Calculated properties

When CsAgP₂O₆ [P2₁/c, No. 14] is calculated with DFT (r2SCAN), the elastic constant (C44) is 18.4 GPa, the elastic constant (C55) is 20.4 GPa, the elastic constant (C66) is 12.0 GPa, the elastic constant (C15) is -0.3 GPa, the elastic constant (C25) is 7.3 GPa and the elastic constant (C35) is -8.0 GPa.
We ran DFT (PBEsol) on CaAgAsO₄ [I4̄, No. 82] and found that its lowest optical phonon at the zone centre (negative if imaginary) is 49.44 cm⁻¹, its mean electronic relative permittivity is 3.101 and its long-wavelength refractive index (mean over directions) is 1.761.
We ran r²SCAN+U on Li₅NiSi₂O₈ [C2, No. 5] and found that its magnetisation is 0.21 T.
We ran hybrid DFT (HSE06) on the (101) surface of Sr2BiGaO6 [I4/m] (ending in half a plane of Ga over O, from the bulk band edges) and found that its surface electron affinity is 4.48 eV.